DFT results

## CuGa$_3$In (010) (space group P2$_1$/m), 3.9 Å film
PBEsol results
work function: 4.32 eV

## C10H6CuN6O8 (space group P-1)
r2SCAN+rVV10 results
elastic constant (C24): -6.5 GPa
elastic constant (C25): -4.6 GPa
elastic constant (C26): -4.2 GPa
elastic constant (C34): -7.1 GPa
elastic constant (C35): 16.6 GPa
elastic constant (C36): 5.2 GPa

## F$_6$MnNb (100) (space group Fm-3m), F termination above MnNbF$_4$, from the bulk band edges
HSE06 results
surface electron affinity: 3.58 eV

## GaNaRb$_2$Sb$_2$ (space group Ibam)
r2SCAN+rVV10 results
mean electron mass: 1.00 m_e

## Li4BeCl6 (space group Cc)
r2SCAN shifted to the HSE06 gap results
refractive index at long wavelengths: 1.63
electronic permittivity: 2.64
refractive index at 589 nm: 1.64
birefringence at long wavelengths: 0.003
birefringence at 589 nm: 0.003
Abbe number: 53

## ordered Mg$_{0.25}$Hg$_{0.25}$Zn$_{0.5}$Se (space group I-42m)
r2SCAN+rVV10 results
field gradient Vzz (Mg): -0.77 ×10²¹ V/m²
field gradient's asymmetry (Mg): 0.00
quadrupole coupling size (Mg): 3.69 MHz
highest NQR line (Mg): 1.11 MHz
field gradient Vzz (Zn): 1.06 ×10²¹ V/m²
field gradient's asymmetry (Zn): 0.00

## Pd2PtB (space group Imm2)
r2SCAN results
states at the Fermi level per eV per atom of its element (Pd 4d): 0.26
states at the Fermi level per eV per atom of its element (Pt 5d): 0.35
states at the Fermi level per eV per atom of its element (B 2p): 0.20

## β-tantalum oxynitride (space group P2$_1$/c), at 600 K
r2SCAN results
lattice thermal conductivity: 11 W/(m K)
isotopically pure lattice thermal conductivity: 11 W/(m K)
lattice thermal conductivity in 100 nm grains: 7.8 W/(m K)
lattice thermal diffusivity: 3.1 mm²/s
isochoric heat capacity: 3.51 MJ/(m³ K)
heat capacity weighted anharmonic linewidth percent of frequency: 2.1

## Cu$_4$MnPd (space group C2/m)
r2SCAN results
elastic constant (C46): 2.1 GPa

## B$_2$HfMn$_3$ (space group P6/mmm)
r2SCAN results
permittivity at 633 nm (ε1): 4.2
permittivity at 633 nm (ε2): 21

## AuPtRh$_2$Sc$_4$ (space group R-3m)
r2SCAN results
states at the Fermi level: 0.53 per eV per atom

## H$_2$InN (space group P3m1)
r2SCAN+D3(BJ) results
volume: 12.8 Å³/atom

## pyrite-type magnesium peroxide, -1% biaxial strain in the (001) plane
PBEsol+D3(BJ) results
static permittivity: 6.3

## a-Si$_{0.55}$Al$_{0.31}$Zr$_{0.09}$B$_{0.05}$O$_{0.799}$N$_{0.681}$
r2SCAN with HSE06's shift results
remark: a learned potential made the glass
computed Tauc gap: 3.812 eV
refractive index at 633 nm: 1.870

## Al$_2$Pd$_3$Sc (space group P4/mmm)
PBEsol results
density of states within about 0.2 eV of the Fermi level: 0.477 states/eV per atom
shear modulus (Hill average): 45.14 GPa
Young's modulus (Hill average): 123.0 GPa
elastic constant C11: 169.0 GPa
elastic constant C12: 145.5 GPa
elastic constant C13: 121.3 GPa

## SiO$_2$(100) (P4$_1$2$_1$2) on orthorhombic In$_4$Se$_3$(010)
r2SCAN+rVV10 results
shortest distance across: 2.04 Å

## BiLuO$_4$ (space group P2/c)
r2SCAN results
energy above hull: 0.0 meV/atom
cohesive energy: 5.18 eV/atom
density: 9.82 g/cm³
formation energy with spin-orbit coupling: -2.104 eV/atom

## La$_2$O$_2$OsP$_2$Pt (space group P-4m2)
r2SCAN results
states at Fermi level with spin-orbit coupling: 0.30 per eV per atom
cohesive energy with spin-orbit coupling: 6.21 eV/atom

## a-(La$_2$O$_3$)$_{0.653}$(ZrO$_2$)$_{0.347}$
r2SCAN+rVV10 results
remark: a learned potential made the glass
density: 6.004 g/cm³
Young's modulus: 82.745 GPa
mean coordination of the cations: 6.377
mean bond length: 2.392 Å
formation energy: -3.683 eV/atom

## CoLa$_2$NiSn$_4$ (space group Amm2)
r2SCAN results
field gradient Vzz (Co): 0.91 ×10²¹ V/m²
field gradient's asymmetry (Co): 0.73
quadrupole coupling size (Co): 9.21 MHz
highest NQR line (Co): 1.86 MHz
field gradient Vzz (Ni): -1.40 ×10²¹ V/m²
field gradient's asymmetry (Ni): 0.10

## AuGaS$_2$ (11-20) (space group R-3m), 5.4 Å film
optB88-vdW results
remark: doubtful: the cell's symmetry or starting geometry may have kept it from a lower structure
surface electron affinity: 4.99 eV

## As$_3$CsMgZn$_3$ (space group Pmm2)
HSE06 results
computed smallest direct gap: 0.964 eV

## GaI$_3$KLi (space group P2$_1$/m)
r2SCAN+rVV10 results
mean Bader charge (K): 0.84 e
mean Bader charge (Li): 0.89 e
mean Bader charge (Ga): 0.55 e
mean Bader charge (I): -0.76 e

## CMgY$_3$ (space group Pm-3m)
r2SCAN results
interband ε2 (3 eV): 13
interband ε2 (5 eV): 3.2

## Al$_8$Mg (space group I4/mmm)
PET-OMat-S (machine-learned potential) results
lowest optical phonon at the zone centre (negative if imaginary): 137.2 cm⁻¹

## β-magnesium silver antimonide (space group P4/nmm)
r2SCAN + SOC results
remark: The undoped crystal's own electrons and holes change the coefficient by 10 μV/K or more up to 10²¹ per cm³ at 300 K, up to 10²¹ at 600 K and up to 10²¹ at 900 K, and the second set's often at heavier doping and lower temperature too. Those values hang on the overlap, and on giving electrons and holes the same relaxation time. r2SCAN can close a real gap. HSE06 gives these bands no gap
undoped Seebeck coefficient (300 K): 7 μV/K
undoped Seebeck coefficient (600 K): 13 μV/K
undoped Seebeck coefficient (900 K): 15 μV/K

## Mg$_3$N$_4$W (110) (space group Pmn2$_1$), Mg termination above N and Mg
r2SCAN results
surface energy: 1.29 J/m2

## Dy$_4$FeGa$_{12}$ (space group Im-3m)
r2SCAN results
field gradient Vzz (Fe): 0.00 ×10²¹ V/m²

## Au$_2$CdTi (space group Fm-3m)
HSE12s results
computed band gap: 0.00 eV

## NaSnP (space group P63mc), electrons
r2SCAN + SOC results
remark: The undoped crystal's own electrons and holes change the coefficient by 10 μV/K or more up to 10¹⁸ per cm³ at 900 K, and the second set's often at heavier doping and lower temperature too. Those values hang on the gap, and on giving electrons and holes the same relaxation time. r2SCAN usually makes a gap too narrow. HSE06 gives these bands a gap of 1.04 eV
Seebeck coefficient at 600 K (doping 1e+18 per cm³): -587 μV/K
Seebeck coefficient at 600 K (doping 1e+19 per cm³): -392 μV/K
Seebeck coefficient at 600 K (doping 1e+20 per cm³): -206 μV/K
Seebeck coefficient at 600 K (doping 1e+21 per cm³): -65 μV/K

## La$_2$LuO$_9$Y$_3$ (space group P3m1)
r2SCAN results
lattice constant a: 3.741 Å
lattice constant c: 17.77 Å
density: 6.656 g/cm³
mean distance to the nearest neighbour: 2.316 Å
shortest distance from O to its first shell of neighbours: 2.217 Å
longest distance from O to its first shell of neighbours: 3.177 Å

## Ca$_4$Fe$_3$H$_{22}$Mg$_4$ (space group P-43m)
r2SCAN results
strongest Raman line: 1833 cm-1
strongest Raman line percent of area: 38
strongest Raman line efficiency: 340 ×10⁻⁹ per cm per sr
total Raman efficiency: 900 ×10⁻⁹ per cm per sr
mean electronic permittivity: 4.35